rhombohedral chromium orthoborate [R-3c, #167] by r2SCAN+U => gap slope with pressure 17.3 meV/GPa, calculated gap slope with log volume -3.60 eV, calculated least direct gap slope with log volume -3.38 eV, log moment slope with log volume 0.16, hydrostatic bulk modulus 207 GPa
orthorhombic ordered BaSe0.25S0.75 [Cmmm, #65], antisite Se on the S sublattice (SeS), at (0.25, 0.25, 0) on a 4e lattice site by r2SCAN+rVV10 with HSE06 band edges => transition level above valence band (+1/0) 0.22 eV, transition level below conduction band (+1/0) 2.77 eV
orthorhombic MgGeS3 [Pnma, #62] by LAK (remark: doubtful) => electron effective mass 0.52 electron masses
trigonal LaScNi2P2 [P-3m1, #164] by r2SCAN => plasma frequency 3.22 eV, rms Fermi velocity 4.46 ×10⁵ m/s, resistivity times mean free path 22.5 ×10⁻¹⁶ Ω m², lowest plasma frequency 2.35 eV, highest plasma frequency 3.57 eV, resistivity times mean free path along best axis 19.0 ×10⁻¹⁶ Ω m²
CrIr3 [Cmcm] by PBEsol => density of states within about 0.4 eV of the Fermi level 0.855 states/eV per atom
tetragonal ordered Cd0.5Zn0.5Se [P-4m2, #115] by r2SCAN with spin–orbit coupling => undoped Seebeck coefficient (900 K) -514 μV/K
monoclinic GaTeI [P21/c, #14] by r2SCAN+rVV10 => volume 35 Å³ per atom
rhombohedral caesium iodate [R3m, #160] by PBEsol => static dielectric constant 7
crystalline Ta3Ru/amorphous ZrO2, with 4.5 interfacial O atoms per nm² by r2SCAN (remark: a learned potential made the glass; this method failed its lab check) => effective work function 3.914 eV
orthorhombic InWO4 [Cmmm, #65] by MACE-MPA-0 (machine-learned potential) (remark: doubtful: it relaxed to a cell whose proportions differ from the given one's by over 8%) => bulk modulus 182 GPa
Zr2TaPd [P4/mmm] by r2SCAN => unscreened plasma energy of free electrons 5.15 eV, least unscreened plasma energy over polarisations 4.09 eV, lowest plasmon 13.85 eV, plasmonic quality −ε1/ε2 at 633 nm 0.33, sunlight absorbed by an opaque piece 35 %, daylight through a 10 nm film 22 %
orthorhombic Cu2SiS3 [Cmc21, #36] by r2SCAN => electronic permittivity 7.83, ionic permittivity 1.74, refractive index 2.80, birefringence 0.144, reflectance below the gap 0.224, electronic polarisability 17.4 Å³ per formula unit